With r2SCAN, we obtain for ordered Cs0.5Li0.5ClF4 in C2/m a unit cell volume of 393.8 Å³ and a number of atoms in the cell of 24.

Calculations on Sr4MnO6 in R-3c with r2SCAN+U yield a cell volume (hexagonal axes) of 953.0 Å³, a number of atoms in the cell of 66 and a volume per atom of 14.44 Å³.

Calculations on Y6O8(O2) in C2/m with r2SCAN yield a volume of the conventional unit cell (Z = 10) of 2149 Å³.

Calculations on Be2Zn3CdSe4Te2 in P1 with HSE06 yield a unit cell volume of 283.3 Å³, a number of atoms in the cell of 12 and a volume per atom of 23.61 Å³.

Calculations on Bi3SbSe4Cl4 in Cm with rVV10 yield a unit cell volume of 721.9 Å³, a number of formula units Z of 2 and a volume per atom of 30.08 Å³.

With PBE+D3, we obtain for hashemite (barium chromate) a unit cell volume of 372.5 Å³ and a number of formula units Z of 4.

With r2SCAN0, we obtain for Na3AlF6 (sodium hexafluoroaluminate) in Fm-3m a volume of the unit cell (40 atoms) of 477.6 Å³.

With r2SCAN, we obtain for BaMgAsH in Pmn21 a volume of the unit cell of 178.7 Å³, a number of atoms in the cell of 8 and a volume per atom of 22.34 Å³.